MnIrPtAu (Pmmm) by HSE06 -> cell volume 61.27 Å³, number of formula units Z 1, volume per atom 15.32 Å³
AgTiO2 (C2/m) by r²SCAN+U -> cell volume (96 atoms) 1249 Å³
Co3ZnB2 (C2/m) by r2SCAN -> cell volume (24 atoms) 218.4 Å³
lithium hexafluoroplumbate(IV) (Li2PbF6) (P-31m) by optB88-vdW -> cell volume (9 atoms) 104.7 Å³
rock-salt lanthanum mononitride (Fm-3m) by SevenNet-l3i5 (machine-learned potential) -> cell volume (8 atoms) 149.5 Å³
La8CuIn2 (C2/m) by r2SCAN -> cell volume (22 atoms) 700.5 Å³, volume per atom 31.84 Å³
Pd6Te (R-3m) by PBEsol -> cell volume (hexagonal axes, Z = 3) 324.9 Å³
Ba5In4Te4S7 (Imm2) by MS2 -> cell volume (40 atoms) 1277 Å³